First-principles data

| crystal | symmetry | theory | result |
|---|---|---|---|
| Mo$_2$Ta$_2$C$_3$ | #12 | DFT-PBEsol | volume of the unit cell (14 atoms) 164.1 Å³ |
| Gd8Si4O19 | P1 | DFT (r2SCAN) | unit cell volume 826.5 Å³; number of atoms in the cell 62 |
| RbCaF3 | Pm-3m | rVV10 | unit cell volume 89.05 Å³; number of atoms in the cell 5 |
| SiSn | #216 | DFT-PBEsol | unit-cell volume 215.7 Å³; number of formula units Z 4 |
| wurtzite GaSb | P63mc | PET-OMat-S (machine-learned potential) | cell volume V 120.1 Å³; number of formula units Z 2 |
| rhombohedral nickel(II) selenide | - | DFT (LDA) | unit-cell volume (hexagonal axes) 268.4 Å³; number of atoms in the cell 18; volume per atom 14.91 Å³ |
| Sc$_3$SiC | #221 | DFT (r2SCAN) | unit cell volume 86.27 Å³; number of atoms in the cell 5 |
| potassium hexafluoroantimonate(V) (KSbF$_6$) | #225 | DFT (r2SCAN) | unit cell volume (32 atoms) 741.8 Å³ |
| LiAcBiH | #156 | DFT (r2SCAN) | unit-cell volume (Z = 1) 88.48 Å³ |
| Mg$_3$IrO$_6$ | #148 | AM05 | cell volume V (hexagonal axes, Z = 6) 653.7 Å³ |
| Ag4Hg2SiGeSe4Te4 | C2 | DFT (r2SCAN) | volume of the conventional unit cell (32 atoms) 931.1 Å³; volume per atom 29.10 Å³ |
| ordered GeS$_{0.5}$Se$_{0.25}$Te$_{0.25}$ | #6 | optB88-vdW | unit cell volume (8 atoms) 203.5 Å³ |